compound & space group & functional & result \\
\hline
RuAlF$_{6}$ & #148 & r2SCAN + SOC & magneto-crystalline anisotropy energy density K$_{MCA}$ -6.79 MJ/m³; MCA energy -3.9 meV per magnetic atom; spin magnetization μ₀M 0.13 T \\
Pt$_{3}$RhFe & #63 & r2SCAN + SOC & magneto-crystalline anisotropy energy density K$_{MCA}$ 4.43 MJ/m³; MCA energy 2.0 meV per magnetic atom; magnetocrystalline anisotropy field μ₀H_A 13 T; κ (magnetic hardness) 2.73; upper bound on (BH)_max 149 kJ/m³; spin magnetization μ₀M 0.86 T \\
MnLiFrSe$_{2}$ & #119 & r2SCAN + SOC & magneto-crystalline anisotropy energy density K$_{MCA}$ 0.16 MJ/m³; MCA energy 0.13 meV per magnetic atom \\
Fe2Pd9Te & P4/mmm & r2SCAN + SOC & magneto-crystalline anisotropy energy density K$_{MCA}$ -1.24 MJ/m³; MCA energy -0.71 meV per magnetic atom \\
MnMgF$_{5}$ & #14 & r2SCAN + SOC & magneto-crystalline anisotropy energy density K$_{MCA}$ 0.94 MJ/m³; MCA energy 0.50 meV per magnetic atom \\
La2Fe2Al & P4/mbm & r2SCAN + SOC & magneto-crystalline anisotropy energy density K$_{MCA}$ 0.23 MJ/m³; MCA energy 0.079 meV per magnetic atom; magnetocrystalline anisotropy field μ₀H_A 1.4 T; κ (magnetic hardness) 1.28; upper bound on (BH)_max 34 kJ/m³; spin magnetization μ₀M 0.42 T \\
Sn$_{3}$MnLi$_{2}$O$_{8}$ & #166 & r2SCAN + SOC & magneto-crystalline anisotropy energy density K$_{MCA}$ -0.027 MJ/m³; MCA energy -0.029 meV per magnetic atom \\
Ca2FeAsO6 & P4mm & r2SCAN + SOC & magneto-crystalline anisotropy energy density K$_{MCA}$ -0.28 MJ/m³; MCA energy -0.21 meV per magnetic atom \\
VSnMnCl$_{6}$ & #163 & r2SCAN + SOC & magneto-crystalline anisotropy energy density K$_{MCA}$ -0.12 MJ/m³; MCA energy -0.083 meV per magnetic atom \\
CuRh$_{4}$Ni$_{4}$ & #139 & r2SCAN + SOC & magneto-crystalline anisotropy energy density K$_{MCA}$ 4.00 MJ/m³; MCA energy 0.35 meV per magnetic atom; magnetocrystalline anisotropy field μ₀H_A 14 T; κ (magnetic hardness) 3.02; upper bound on (BH)_max 110 kJ/m³; spin magnetization μ₀M 0.74 T \\
Pd12Pt3Al & P4/mmm & r2SCAN + SOC & magneto-crystalline anisotropy energy density K$_{MCA}$ -0.19 MJ/m³; spin magnetization μ₀M 0.09 T \\
Sr2TiPd4Sb3 & P-4m2 & r2SCAN + SOC & magneto-crystalline anisotropy energy density K$_{MCA}$ -0.035 MJ/m³; MCA energy -0.049 meV per magnetic atom; spin magnetization μ₀M 0.07 T \\
ZnRuNiMn & #99 & r2SCAN + SOC & magneto-crystalline anisotropy energy density K$_{MCA}$ 3.48 MJ/m³; MCA energy 0.55 meV per magnetic atom; magnetocrystalline anisotropy field μ₀H_A 11 T; κ (magnetic hardness) 2.65; upper bound on (BH)_max 124 kJ/m³; spin magnetization μ₀M 0.79 T \\
Rh$_{4}$FeTiMg$_{2}$ & #123 & r2SCAN + SOC & magneto-crystalline anisotropy energy density K$_{MCA}$ -0.37 MJ/m³; MCA energy -0.26 meV per magnetic atom; spin magnetization μ₀M 0.44 T \\
IrNiCa$_{2}$ & #160 & r2SCAN + SOC & magneto-crystalline anisotropy energy density K$_{MCA}$ -1.16 MJ/m³; MCA energy -0.38 meV per magnetic atom \\
MnRbP & #129 & r2SCAN + SOC & magneto-crystalline anisotropy energy density K$_{MCA}$ 0.33 MJ/m³; MCA energy 0.15 meV per magnetic atom \\
Mn$_{2}$LaBaSe$_{5}$ & #123 & r2SCAN + SOC & magneto-crystalline anisotropy energy density K$_{MCA}$ -0.31 MJ/m³; MCA energy -0.23 meV per magnetic atom \\
RuCaO$_{3}$ & #148 & r2SCAN + SOC & magneto-crystalline anisotropy energy density K$_{MCA}$ -11.0 MJ/m³; MCA energy -4.3 meV per magnetic atom \\
ZnPt$_{6}$V & #123 & r2SCAN + SOC & magneto-crystalline anisotropy energy density K$_{MCA}$ 1.79 MJ/m³; MCA energy 1.3 meV per magnetic atom \\
AuV$_{3}$ & #65 & r2SCAN + SOC & magneto-crystalline anisotropy energy density K$_{MCA}$ 0.84 MJ/m³; MCA energy 0.15 meV per magnetic atom \\
Pd$_{3}$IrNi$_{4}$ & #139 & r2SCAN + SOC & magneto-crystalline anisotropy energy density K$_{MCA}$ 11.6 MJ/m³; MCA energy 1.5 meV per magnetic atom; magnetocrystalline anisotropy field μ₀H_A 46 T; κ (magnetic hardness) 6.01; upper bound on (BH)_max 80 kJ/m³; spin magnetization μ₀M 0.63 T \\
CuCo$_{4}$La & #187 & r2SCAN + SOC & magneto-crystalline anisotropy energy density K$_{MCA}$ 1.67 MJ/m³; MCA energy 0.23 meV per magnetic atom; magnetocrystalline anisotropy field μ₀H_A 5.4 T; κ (magnetic hardness) 1.86; upper bound on (BH)_max 120 kJ/m³; spin magnetization μ₀M 0.78 T \\
orthorhombic Cr$_{3}$C$_{2}$ & - & r2SCAN + SOC & magneto-crystalline anisotropy energy density K$_{MCA}$ 0.20 MJ/m³; MCA energy 0.019 meV per magnetic atom \\
NiFe$_{8}$Y$_{3}$ & #166 & r2SCAN + SOC & magneto-crystalline anisotropy energy density K$_{MCA}$ -0.74 MJ/m³; MCA energy -0.097 meV per magnetic atom; spin magnetization μ₀M 1.15 T \\